Computed values

| formula | symmetry | system | method | lowest optical phonon at the zone centre (negative if imaginary) [cm⁻¹] |
|---|---|---|---|---|
| Sr$_3$La$_3$AlGa$_2$Si$_3$ | C2 | - | r2SCAN | 79.99 |
| MgGeO$_3$ | P2$_1$/m | +1.2% biaxial strain in the (001) plane | HSE06+D3 | 87.26 |
| antiperovskite La3InO | Pm-3m | +2.25% uniaxial strain along [110], other dimensions held | r2SCAN | 77.43 |
| AgNCO | Cmcm | -2% biaxial strain in the (100) plane | MACE-MPA-0+D3(BJ) (machine-learned potential) | -25.65 |